First-principles data

Ge11MoTe8Se4 (No. 156) | r²SCAN+rVV10 | conventional cell volume (Z = 1): 602.6 Å³
Y3Sb5O12 (No. 217) | HSE06 | cell volume V: 1253 Å³ | number of atoms in the cell: 80 | volume per atom: 15.66 Å³
orthorhombic thallous fluoride (No. 57) | rev-vdW-DF2 | cell volume V: 175.6 Å³ | number of formula units Z: 4
AgMgBeAlTe4 (No. 82) | r²SCAN+rVV10 | unit cell volume (Z = 2): 460.2 Å³ | volume per atom: 28.76 Å³
hcp Co (P63/mmc) | MEAM (force field) | unit-cell volume: 22.10 Å³ | number of atoms in the cell: 2
pyrite-type platinum dibismuthide (No. 205) | rev-vdW-DF2 | unit cell volume: 324.5 Å³ | number of formula units Z: 4
ScHf(CN2)2N (No. 9) | r²SCAN+rVV10 | cell volume (Z = 4): 402.1 Å³
rock-salt SnTe (Fm-3m) | PBEsol | cell volume V (Z = 4): 247.7 Å³
Ba3Zn2 (No. 164) | AM05 | conventional cell volume (5 atoms): 193.8 Å³ | volume per atom: 38.76 Å³
Al2N (No. 166) | r²SCAN+D3(BJ) | volume of the conventional unit cell (hexagonal axes, 18 atoms): 193.1 Å³
Na2LiNp3Se6 (No. 12) | r²SCAN+rVV10 | cell volume V (Z = 2): 620.6 Å³ | volume per atom: 25.86 Å³
Al2TiTe5 (P3m1) | r²SCAN+rVV10 | conventional cell volume (Z = 1): 232.9 Å³ | volume per atom: 29.11 Å³
K3LuB24 (No. 38) | r²SCAN | cell volume (Z = 2): 584.6 Å³ | volume per atom: 10.44 Å³
WFeSi2 (No. 129) | r²SCAN | unit cell volume (32 atoms): 410.9 Å³ | volume per atom: 12.84 Å³
Mo8Ge8Si7As (I4mm) | r²SCAN | cell volume: 688.3 Å³ | number of atoms in the cell: 48 | volume per atom: 14.34 Å³
SrCa2Cu (No. 99) | PET-OMat-S (machine-learned potential) | volume of the unit cell: 136.6 Å³ | number of formula units Z: 1